Calculations on Sr2PdHfO6 in Fm-3m with r²SCAN yield a m_e* of 0.47 m_0. With r²SCAN, we obtain for Na2CdPtO4 in P2/m a m_e* of 0.88 m_0. Calculations on VS2Br2 in C2/m, no. 12 with r²SCAN+rVV10 yield a m_e* of 5.30 m_0. Calculations on K2C3O3N3H in Cmcm, no. 63 with r²SCAN yield a m_e* of 2.80 m_0.